{"compound": "RbGaBr4", "space_group": "Pnma", "method": "r2SCAN+rVV10", "unit-cell volume (Z = 4) [Å³]": 837.1}
{"compound": "Cr2 F5 K1 O1", "space_group": "P4/mmm", "method": "PBE", "unit-cell volume [Å³]": 119.5, "number of formula units Z": 1}